Computed values

Task: estimate the r2SCAN result for Mg₃PBr₃ in Pm.
Answer: average Br-site bond length (first coordination sphere) 2.632 Å